With r2SCAN meta-GGA, we obtain for ZrCo2Ni [Cmcm] a resistivity times mean free path along worst axis of 36.7 ×10⁻¹⁶ Ω m². Calculations on zinc-blende MgSe with TM yield a calculated band gap of 2.97 eV. As measured, it has a band gap of 4.05 eV (zinc blende, 300 K).